Ni3RhTe8 (C2/m) | r2SCAN+rVV10 | E$_{hull}$ 2 meV per atom | atomization energy per atom 3.68 eV per atom | DOS at the Fermi level 0.42 per eV per atom | γ$_{band}$ 12.0 mJ/(mol K²) | mass density 7.79 g cm⁻³ | ΔE$_{f}$ with SOC -0.300 eV per atom
MgTa2B6 (P6/mmm) | DFT (r2SCAN) | E$_{hull}$ 55 meV per atom | atomization energy per atom 6.69 eV per atom | DOS at the Fermi level 0.15 per eV per atom | γ$_{band}$ 3.15 mJ/(mol K²) | mass density 9.17 g cm⁻³ | ΔE$_{f}$ with SOC -0.604 eV per atom
AlMnFe$_{2}$ (I4mm) | DFT (r2SCAN) | E$_{hull}$ 80 meV per atom | atomization energy per atom 4.14 eV per atom | DOS at the Fermi level 0.73 per eV per atom | γ$_{band}$ 6.88 mJ/(mol K²) | mass density 6.35 g cm⁻³
Ni$_{2}$CaSb$_{2}$ (P4/nmm) | DFT (r2SCAN) | E$_{hull}$ 13 meV per atom | atomization energy per atom 3.83 eV per atom | DOS at the Fermi level 0.55 per eV per atom | γ$_{band}$ 6.45 mJ/(mol K²) | mass density 6.76 g cm⁻³ | ΔE$_{f}$ with SOC -0.534 eV per atom
WMo3Cr4 (Pmmm) | DFT (r2SCAN) | E$_{hull}$ 173 meV per atom | atomization energy per atom 4.68 eV per atom | DOS at the Fermi level 0.46 per eV per atom | γ$_{band}$ 8.80 mJ/(mol K²) | mass density 10.34 g cm⁻³
Co$_{6}$Nb$_{4}$Ta$_{3}$ (R$\bar{3}$m) | DFT (r2SCAN) | E$_{hull}$ 43 meV per atom | atomization energy per atom 6.11 eV per atom | DOS at the Fermi level 0.89 per eV per atom | γ$_{band}$ 27.3 mJ/(mol K²) | mass density 11.31 g cm⁻³ | ΔE$_{f}$ with SOC -0.118 eV per atom
Sn$_{2}$Ag$_{3}$La (C2/m) | DFT (r2SCAN) | E$_{hull}$ 35 meV per atom | atomization energy per atom 3.54 eV per atom | DOS at the Fermi level 0.29 per eV per atom | γ$_{band}$ 4.02 mJ/(mol K²) | mass density 8.36 g cm⁻³ | ΔE$_{f}$ with SOC -0.361 eV per atom
TiV2Cr (Immm) | DFT (r2SCAN) | E$_{hull}$ 65 meV per atom | atomization energy per atom 4.33 eV per atom | DOS at the Fermi level 1.09 per eV per atom | γ$_{band}$ 10.28 mJ/(mol K²) | mass density 5.94 g cm⁻³